DFT results

Al3 Fe5 (space group Im-3m) by HSEsol -> total magnetic moment per formula unit 12.82 μB
Fe1 Pb2 Se2 Te1 (space group P3m1) by vdW-DF-cx (remark: another spin order may be lower) -> net moment per formula unit 3.99 μB
K2 Ni1 O2 Se2 Sr2 (space group I4/mmm) by PBEsol+SOC (remark: another spin order may be lower) -> net moment 1.14 μB/formula unit
As1 Nb1 (space group P4_2mc) by GGA-PBEsol -> magnetic moment 0.00 μB/formula unit
Ag1 Na1 O2 (space group P2_1/c) by r²SCAN -> total magnetic moment per formula unit 0.00 μB
Hg2 Mg1 Se4 Zn1 (space group I-42m) by r²SCAN+rVV10 -> net moment 0.00 μB/formula unit
Al1 Ni2 Zr1 (space group P6_3/mmc) by r²SCAN -> magnetic moment 0.00 μB per formula unit
Na2HgS2 (space group P21/c) by r²SCAN+rVV10 -> total spin moment per formula unit 0.00 μB
ZnScNb2N5 (space group P2/m) by r²SCAN+rVV10 -> total magnetic moment per formula unit 0.00 μB
Co1 Cu1 Ge1 Ni1 (space group F-43m) by r²SCAN -> net moment per formula unit 0.00 μB
wolframite-type MnMoO4 (space group P2/c) by SCAN (remark: not the ground state) -> total magnetic moment 5.00 μB per formula unit
Li1 P1 Si2 Zn1 (space group R3m) by r²SCAN -> net magnetic moment 0.00 μB/formula unit